Simulation summary

Task: estimate the PBEsol+DMFT result for CaPd3B [P4mm].
Answer: Sommerfeld coefficient γ 4.255 mJ/(mol K²)

Task: estimate the PBEsol+DMFT result for cubic Ti6AgAu [Pm-3].
Answer: Sommerfeld coefficient γ 23.000 mJ/(mol K²)

Task: estimate the PBEsol+DMFT result for Ni2In3 [P-3m1] (-1% biaxial strain in the (11-20) plane).
Answer: Sommerfeld coefficient γ 4.940 mJ/(mol K²)

Q: What does PBEsol+DMFT give for tetragonal FeMnNi [I4mm]?
A: The Sommerfeld coefficient γ is 25.791 mJ/(mol K²).

Task: estimate the PBEsol+DMFT result for CsCl-type iron monoaluminide (FeAl) (under uniaxial strain of -2% in the [110] direction).
Answer: Sommerfeld coefficient γ 11.296 mJ/(mol K²)

Task: estimate the PBEsol+DMFT result for cubic cobalt distannide (CoSn2) [Fm-3m] ((001) in-plane biaxial strain of -1%).
Answer: Sommerfeld coefficient γ 4.761 mJ/(mol K²)

Q: What does PBEsol+DMFT give for orthorhombic CoNi3 [Pmmn]?
A: The Sommerfeld coefficient γ is 105.08 mJ/(mol K²).

Task: estimate the PBEsol+DMFT result for monoclinic Ru2PtAl3 [P2/m].
Answer: Sommerfeld coefficient γ 3.198 mJ/(mol K²)

Task: estimate the PBEsol+DMFT result for hexagonal Co5Al [P-62m] (+2% biaxial strain parallel to (0001), zero out-of-plane strain).
Answer: Sommerfeld coefficient γ 67.62 mJ/(mol K²)

Q: What does PBEsol+DMFT give for monoclinic Co2Ni3 [C2/m]?
A: The Sommerfeld coefficient γ is 101.90 mJ/(mol K²).

Q: What does PBEsol+DMFT give for NbMoSeTe3 [P3m1] (+3% biaxial strain in the (0001) plane)?
A: The Sommerfeld coefficient γ is 12.066 mJ/(mol K²).

Task: estimate the PBEsol+DMFT result for the (110) facet of cubic Ti3In [Fm-3m] (film 4.6 angstroms in thickness).
Answer: Sommerfeld coefficient γ 18.216 mJ/(mol K²)

Q: What does PBEsol+DMFT give for the (100) facet of tetragonal V4W5 [I4/mmm] (film 9.2 angstroms in thickness)?
A: The Sommerfeld coefficient γ is 82.152 mJ/(mol K²).

Q: What does PBEsol+DMFT give for the (10-11) facet of rhombohedral Co3Ge2 [R-3m] (film 8.3 angstroms in thickness)?
A: The Sommerfeld coefficient γ is 39.870 mJ/(mol K²).

Q: What does PBEsol+DMFT give for tetragonal CaRuPtSi2 [I-4m2]?
A: The Sommerfeld coefficient γ is 3.635 mJ/(mol K²).

Task: estimate the PBEsol+DMFT result for the (010) facet of orthorhombic CuFe2S3 [Pnma] (film 4.8 angstroms in thickness) (remark: doubtful: differences from other cells or methods may come from unequal k-meshes, smearings or other settings).
Answer: Sommerfeld coefficient γ 21.852 mJ/(mol K²)

Q: What does PBEsol+DMFT give for WCo5 [Pm]?
A: The Sommerfeld coefficient γ is 49.950 mJ/(mol K²).

Q: What does PBEsol+DMFT give for NiPtSi4 [P4/mmm]?
A: The Sommerfeld coefficient γ is 4.500 mJ/(mol K²).

Q: What does PBEsol+DMFT give for hexagonal Ta2Cr2AlC3 [P63/mmc] ((0001) in-plane biaxial strain of -1%)?
A: The Sommerfeld coefficient γ is 18.688 mJ/(mol K²).

Task: estimate the PBEsol+DMFT result for mu-Ta7Co6.
Answer: Sommerfeld coefficient γ 38.79 mJ/(mol K²)

Q: What does PBEsol+DMFT give for trigonal TaMo3C2N2 [P3m1]?
A: The Sommerfeld coefficient γ is 5.736 mJ/(mol K²).

Q: What does PBEsol+DMFT give for monoclinic Co2Ni [C2/m]?
A: The Sommerfeld coefficient γ is 63.63 mJ/(mol K²).

Q: What does PBEsol+DMFT give for CrB [Cmcm]?
A: The Sommerfeld coefficient γ is 4.096 mJ/(mol K²).

Q: What does PBEsol+DMFT give for triclinic ordered Ta0.75Nb0.25Ir2 [P1]?
A: The Sommerfeld coefficient γ is 5.037 mJ/(mol K²).